| Compound | Space group | Functional | Result |
|---|---|---|---|
| SrCdNBr | R-3m | r2SCAN | unit-cell volume (hexagonal axes) 507.5 Å³; number of atoms in the cell 24 |
| cinnabar HgTe | - | PET-MAD-S 1.6 (machine-learned potential) | unit-cell volume 199.8 Å³; number of formula units Z 3; volume per atom 33.31 Å³ |